DFT-HSE06 predicts that Cu2ZrLaSb2 (space group #164) has a computed band gap of 0.00 eV.

r2SCAN+rVV10 gives Th2SiC (space group #166) a bulk elastic modulus of 117 GPa.